First-principles data

Ca4GeSi (R-3m) by DFT (r2SCAN) → enthalpy of formation -0.6 eV/atom
Pd15In4Bi (P4/mmm) by DFT (r2SCAN) → Pd 4d orbital occupancy per atom 9.4, centroid of the occupied Pd 4d PDOS (E_F = 0) -2.51 eV, In 5s orbital occupancy per atom 1.1, centroid of the occupied In 5s PDOS (E_F = 0) -5.93 eV, In 5p orbital occupancy per atom 1.9, centroid of the occupied In 5p PDOS (E_F = 0) -3.62 eV
AgCuHgSiS4 (I-4), Si vacancy, at the defect's most favorable μ limit by r²SCAN with HSE06 band edges → E_form at the VBM (q = +3) 1.70 eV, E_form at the VBM (q = +2) 1.76 eV, E_form at the VBM (q = +1) 2.52 eV, E_form at the VBM (q = 0) 2.79 eV, E_form at the VBM (q = -2) 4.62 eV
CaPd5Bi2 (Immm) by DFT (r2SCAN) → imaginary dielectric function ε_2 (interband only) at 0.5 eV 66, imaginary dielectric function ε_2 (interband only) at 0.75 eV 55, imaginary dielectric function ε_2 (interband only) at 1 eV 35, imaginary dielectric function ε_2 (interband only) at 1.25 eV 27, imaginary dielectric function ε_2 (interband only) at 1.5 eV 21, imaginary dielectric function ε_2 (interband only) at 2 eV 16
La3Ru (Pnma) by DFT (r2SCAN) → enthalpy of formation -0.2 eV/atom
Al4PAsSb2 (Pmm2) by DFT (PBEsol) (remark: doubtful) → static dielectric constant 13
Ba2VO3H (Immm), pressurized to 6 GPa by DFT (PBEsol) (remark: doubtful: it relaxed to a cell whose proportions differ from the given one's by over 8%) → mean atomic volume 14 Å3/atom
C15 HfCo2 (Fd-3m) by vdW-DF2 → net magnetization 0.4 Bohr magnetons per atom